hybrid DFT (HSE06) run on Al3GaLa (I4mm) finished: formation energy = -0.5 eV/atom
DFT (r2SCAN) run on Ba6S5Te (C2/m), +6.75% shear strain between [001] and [010] finished: energy relative to the unstrained cell = 11.91 meV/atom, shear stress = 1.617 GPa
DFT (r2SCAN) run on HoPdBi (F-43m) finished: shear modulus = 42.9 GPa, Young's modulus = 111 GPa, Poisson ratio = 0.29, density = 10.8 g/cm³, hydrostatic bulk modulus = 89.6 GPa, universal anisotropy index = 0.02
DFT (r2SCAN) run on Al2SiSe (I-42d), absolute temperature 600 K finished: lattice thermal conductivity (a) = 8.3 W/(m K), lattice thermal conductivity (b) = 8.3 W/(m K), lattice thermal conductivity (c) = 7.9 W/(m K)